Q: What does DFT (r2SCAN) give for Ta7Nb2Pd (space group P-1)?
A: The average volume per atom is 17.7 Å³/atom.

Task: estimate the DFT (r2SCAN) result for CsCu₃Zn₂Ti₂O₁₀Cl (space group P3̄m1).
Answer: average volume per atom 15.6 Å³/atom

Task: estimate the DFT (LDA) result for CsBr₂ (space group C2/m).
Answer: average volume per atom 39.7 Å³/atom

Task: estimate the PET-MAD-S 1.6 (machine-learned potential) result for antiperovskite Lu3AlC (space group Pm-3m).
Answer: average volume per atom 20.7 Å³/atom

Task: estimate the DFT-PBEsol result for Sr₆AsN (space group C2/m).
Answer: average volume per atom 38.0 Å³/atom

Task: estimate the DFT-PBEsol result for KNaCdSnS4 (space group I-4).
Answer: average volume per atom 26.3 Å³/atom

Task: estimate the r2SCAN+D4 result for Bi₄SeS₂ (space group R3̄m).
Answer: average volume per atom 29.4 Å³/atom

Q: What does vdW-DF-C09 give for HfNiAg (space group I4mm)?
A: The average volume per atom is 15.9 Å³/atom.

Task: estimate the r2SCANh result for Be7Cd8SnGe16P32 (space group C2) (no spin).
Answer: average volume per atom 20.2 Å³/atom

Q: What does vdW-DF-cx give for NaGeSb (space group P6₃mc) (-1% (0001) biaxial strain)?
A: The average volume per atom is 27.9 Å³/atom.

Q: What does r2SCAN+rVV10 give for MgZn₂Be₂Te₅ (space group I4̄2d)?
A: The average volume per atom is 26.6 Å³/atom.

Task: estimate the r2SCAN+rVV10 result for SbSeS₅ (space group P1).
Answer: average volume per atom 28.3 Å³/atom